First-principles data

When Ti<sub>3</sub>Ta (space group Pmm2) is calculated with r2SCAN meta-GGA, the ⟨q<sub>Bader</sub>⟩(Ti) is 0.54 e and the ⟨q<sub>Bader</sub>⟩(Ta) is -1.61 e.

When Pt<sub>2</sub>Cu<sub>3</sub>Ga (space group C2/c) is calculated with r2SCAN meta-GGA, the ⟨q<sub>Bader</sub>⟩(Pt) is -0.65 e, the ⟨q<sub>Bader</sub>⟩(Cu) is 0.20 e and the ⟨q<sub>Bader</sub>⟩(Ga) is 0.70 e.

When Rb<sub>2</sub>AuBrF<sub>8</sub> (space group Immm) is calculated with r2SCAN meta-GGA, the ⟨q<sub>Bader</sub>⟩(Rb) is 0.93 e, the ⟨q<sub>Bader</sub>⟩(Au) is 1.54 e, the ⟨q<sub>Bader</sub>⟩(Br) is 1.52 e and the ⟨q<sub>Bader</sub>⟩(F) is -0.62 e.

When cubic Mo3AuN (space group Pm-3m) is calculated with r2SCAN meta-GGA, the ⟨q<sub>Bader</sub>⟩(Mo) is 0.92 e, the ⟨q<sub>Bader</sub>⟩(Au) is -1.13 e and the ⟨q<sub>Bader</sub>⟩(N) is -1.64 e.

We ran r2SCAN meta-GGA on La<sub>2</sub>Ag<sub>4</sub>Al<sub>5</sub> (space group Fmmm) and found that its ⟨q<sub>Bader</sub>⟩(La) is 1.48 e, its ⟨q<sub>Bader</sub>⟩(Ag) is -1.42 e and its ⟨q<sub>Bader</sub>⟩(Al) is 0.54 e.

When ordered Zr<sub>0.5</sub>Ti<sub>1.5</sub>Sb (space group Pmc2<sub>1</sub>) is calculated with r2SCAN meta-GGA, the ⟨q<sub>Bader</sub>⟩(Zr) is 0.81 e, the ⟨q<sub>Bader</sub>⟩(Ti) is 0.79 e and the ⟨q<sub>Bader</sub>⟩(Sb) is -1.59 e.

When BaBe2Si2O7 (space group Pmn21) is calculated with r2SCAN meta-GGA, the ⟨q<sub>Bader</sub>⟩(Ba) is 1.69 e, the ⟨q<sub>Bader</sub>⟩(Be) is 1.76 e, the ⟨q<sub>Bader</sub>⟩(Si) is 3.32 e and the ⟨q<sub>Bader</sub>⟩(O) is -1.69 e.

We ran r2SCAN+U on NbVO<sub>4</sub> (space group I4<sub>1</sub>md) and found that its ⟨q<sub>Bader</sub>⟩(Nb) is 2.90 e, its ⟨q<sub>Bader</sub>⟩(V) is 2.00 e and its ⟨q<sub>Bader</sub>⟩(O) is -1.23 e.